Calculated properties

compound, symmetry, system, functional, remark, result
Hf2ZrN, #65, uniaxial [010] strain of -1.2%, rMS-RPBEl, -, theoretical band gap Eg 0.00 eV
InCrO4F, #12, -, DFT (r2SCAN), -, ∂Eg/∂p 1.5 meV/GPa; theoretical band-gap deformation potential dE_g/d ln V -0.04 eV; theoretical logarithmic volume derivative of the minimum direct bandgap -0.53 eV; bulk modulus of elasticity 28.0 GPa
Mg2Hg4MnZnTe8, #121, -, DFT (PBEsol), doubtful: the gap is so narrow that the bands may be inverted, electron effective mass m* 0.03 m_0
Mg4FeO5, #2, -, hybrid DFT (HSE06), -, size of the largest magnetic moment inside any iron atomic sphere 3.42 μB; size of the largest magnetic moment inside any oxygen atomic sphere 0.12 μB
LiSnAs, #166, under biaxial strain of -1% in the (10-10) plane, LAK, doubtful: the gap is so narrow that the bands may be crossed or inverted, theoretical smallest direct gap 0.090 eV
Cs2CdSnI6, #225, -, hybrid DFT (HSE06), -, theoretical band gap Eg 1.15 eV
Al4SnTe7, Pmn21, -, r2SCAN+rVV10 shifted to the HSE06 gap, -, theoretical energy difference ΔE (absorption onset minus band gap) 0.22 eV; direct-transition absorption onset at α = 10 × 10⁴ cm⁻¹ 2.82 eV; direct-transition absorption coefficient α(589 nm) 0.00 per μm; ideal solar conversion efficiency of a 0.5 micron thick PV cell without phonon-assisted absorption 14.3 %
AgMg2InTe4, #121, -, hybrid DFT (HSE06), -, theoretical minimum direct band gap 2.06 eV; theoretical band-gap energy (incl. SOC) 1.79 eV
BaSi7N10, #7, "V_N center, Wyckoff position 2a at (0.22, 0.16, 0.34), chemical potentials most favourable to the defect", r2SCAN with HSE06 band edges, further charges may be stable, ΔEf(q = +3) with the Fermi energy at the VBM -1.53 eV; ΔEf(q = +2) with the Fermi energy at the VBM -1.02 eV; ΔEf(q = +1) with the Fermi energy at the VBM -0.51 eV; ΔEf(q = 0) with the Fermi energy at the VBM 2.67 eV; ΔEf(q = -1) with the Fermi energy at the VBM 6.51 eV; ΔEf(q = -2) with the Fermi energy at the VBM 11.36 eV
Zr3Ru4Al, #166, -, DFT (r2SCAN), -, Zr 4d partial density of states at the Fermi level per eV per Zr atom 0.27; Ru 4d partial density of states at the Fermi level per eV per Ru atom 0.29; Al 3p partial density of states at the Fermi level per eV per Al atom 0.27
Y3IrPtAgIn3, #174, -, DFT (r2SCAN), -, main component Vzz of the EFG tensor at Y 6.15 ×10²¹ V/m²; quadrupole asymmetry parameter for yttrium 0.39; main component Vzz of the EFG tensor at Ag 4.73 ×10²¹ V/m²; quadrupole asymmetry parameter for silver 0.00; main component Vzz of the EFG tensor at In -9.87 ×10²¹ V/m²; quadrupole asymmetry parameter for indium 0.46
AgAuF6, #149, -, r2SCAN + spin-orbit coupling, -, VB spin splitting 28 meV; energy separation of the spin-split conduction bands 56 meV
KTl2Cl3, #71, -, r2SCAN+rVV10 shifted to the HSE06 gap, -, long-wavelength index of refraction 1.92; ε∞ 3.68; index of refraction at 589 nm 1.98; optical birefringence (λ → ∞) 0.039; optical birefringence at 589 nm 0.050; Abbe number Vd 19
Ga2WN4, #122, -, DFT (r2SCAN), -, cell volume per atom 12.5 Å^3/atom
Li2MoTe3, #2, -, DFT (r2SCAN), -, cell volume per atom 26.0 Å^3/atom
KLuO2, P63/mmc, on the lattice of KYO2, DFT (LDA), -, lowest optical phonon frequency at Γ (imaginary shown as negative) 40.26 cm^-1; mean high-frequency relative permittivity 3.767; long-wavelength refractive index n∞ averaged over polarisation directions 1.941; birefringence Δn (ne − no) -0.170